{"compound": "Cu₃TaS₄", "space_group": "I-42m", "method": "PET-MAD-S 1.6 (machine-learned potential)", "elastic constant C44 [GPa]": 26.13, "Poisson's ratio (Hill average)": 0.387, "longitudinal speed of sound in a polycrystal [km/s]": 4.432, "transverse speed of sound in a polycrystal [km/s]": 1.900, "elastic Debye temperature [K]": 241.1}
{"compound": "Sr₂CoMoO₆", "space_group": "Fm-3m", "method": "PBEsol+DMFT at 600 K", "magnetic ions' share of the states at the poorer edge of the gap by DMFT, taken as 0 if there is no gap or a wide band sets it [%]": 6, "mean lasting moment of the Co atoms by DMFT [μB]": 2.8}
{"compound": "3R-AgRhO₂", "method": "r2SCAN+rVV10", "formation energy [eV per atom]": -0.7}
{"compound": "ZrSiC2", "space_group": "P63mc", "method": "PET-OMAD-S (machine-learned potential)", "lowest optical phonon at the zone centre (negative if imaginary) [cm⁻¹]": 59.89}
{"compound": "Ba2TiMoO6", "space_group": "P4/mmm", "method": "r2SCAN meta-GGA", "density [g/cm³]": 6.54, "energy above competing phases [meV/atom]": 5, "cohesive energy [eV/atom]": 6.16, "states at Fermi level [per eV per atom]": 0.20}
{"compound": "MgCuIn", "space_group": "F-43m", "method": "r2SCAN meta-GGA", "density [g/cm³]": 5.62, "energy above competing phases [meV/atom]": 39, "cohesive energy [eV/atom]": 2.76, "states at Fermi level [per eV per atom]": 0.38}
{"compound": "UAsTe", "space_group": "I4/mmm", "lab value": "density 9.836 g/cm³ (UGeTe type, X-ray diffraction)", "method": "DFT (PBE)", "density [g/cm³]": 9.70, "energy above competing phases [meV/atom]": -23, "cohesive energy [eV/atom]": 4.58, "states at Fermi level [per eV per atom]": 1.39}
{"compound": "AlSiSe", "space_group": "R-3m", "method": "r2SCAN+rVV10", "density [g/cm³]": 3.17, "energy above competing phases [meV/atom]": -21, "cohesive energy [eV/atom]": 4.33}
{"compound": "KGa(CN₂)₂", "space_group": "C2/m", "method": "HSE06 hybrid DFT", "theoretical least direct gap [eV]": 3.97}
{"compound": "TaVOs", "space_group": "P-3m1", "method": "r2SCAN meta-GGA", "density [g/cm³]": 15.57, "energy above competing phases [meV/atom]": 42, "cohesive energy [eV/atom]": 7.31}
{"compound": "CeZrRe3Ru", "space_group": "P-3m1", "system": "(0001) surface", "method": "DFT (PBE)", "work function [eV]": 2.5}
{"compound": "NpAu₂", "space_group": "P6/mmm", "method": "r2SCAN meta-GGA", "density [g/cm³]": 15.52, "energy above competing phases [meV/atom]": -96, "cohesive energy [eV/atom]": 4.39, "states at Fermi level [per eV per atom]": 0.73}
{"compound": "Hg₉Te₇", "space_group": "P3m1", "method": "r2SCAN meta-GGA", "formation energy [eV per atom]": -0.1}
{"compound": "Cs₂AuN₃", "space_group": "P4/mmm", "method": "r2SCAN meta-GGA", "density [g/cm³]": 4.93, "cohesive energy [eV/atom]": 3.42}
{"compound": "D022 TaGa₃", "system": "+2.4% biaxial strain in the (001) plane", "method": "DFT (PBE)", "theoretical band gap [eV]": 0.0}
{"compound": "EuB₂O₃F₂", "space_group": "P6₃cm", "method": "r2SCAN meta-GGA", "remark": "the magnetic order is undecided", "largest atomic moment [μB]": 6.81, "magnetisation [T]": 1.03, "lead of parallel spins over the best other order [meV per magnetic atom]": 0.0}
{"compound": "Rb₂SnO₂F₂", "space_group": "I4/mmm", "method": "r2SCAN meta-GGA", "density [g/cm³]": 5.07, "energy above competing phases [meV/atom]": 76, "cohesive energy [eV/atom]": 4.11}
{"compound": "TaSnS₂Se₂", "space_group": "P2/m", "system": "ultrathin sheet, 1 layer", "method": "PBE+D3(BJ)", "density of states within about 0.2 eV of the Fermi level [states/eV per atom]": 0.384}
{"compound": "gersdorffite (NiAsS)", "space_group": "P2₁3", "lab value": "density 5.964 g/cm³ (gersdorffite, 299 K, X-ray diffraction)", "method": "r2SCAN meta-GGA", "density [g/cm³]": 6.02, "energy above competing phases [meV/atom]": -20, "cohesive energy [eV/atom]": 3.87, "states at Fermi level [per eV per atom]": 0.58}
{"compound": "Sr(NO₂)₂", "space_group": "P-1", "method": "HSE06 hybrid DFT", "magnetic moment [μB per atom]": 0.0}
{"compound": "half-Heusler TiPtSn", "method": "r2SCAN+rVV10", "magnetic moment [μB per atom]": 0.0}
{"compound": "AlB2-type LuB₂", "space_group": "P6/mmm", "method": "DFT (PBEsol)", "density of states within about 0.2 eV of the Fermi level [states/eV per atom]": 0.288, "mean Fermi velocity [10⁵ m/s]": 6.911, "Drude plasma energy (mean over directions) [eV]": 5.909, "Drude plasma energy (in the basal plane) [eV]": 6.018, "Drude plasma energy (along c) [eV]": 5.685, "resistivity times mean free path, ρλ (mean over directions) [10⁻¹⁶ Ω m²]": 10.00}
{"compound": "CoI₆", "space_group": "I4₁/a", "method": "r2SCAN+U+rVV10", "formation energy [eV per atom]": -0.1}
{"compound": "LuNi₂Pb", "space_group": "Fm-3m", "method": "r2SCAN meta-GGA", "density [g/cm³]": 12.45, "energy above competing phases [meV/atom]": 109, "cohesive energy [eV/atom]": 4.37, "states at Fermi level [per eV per atom]": 0.56}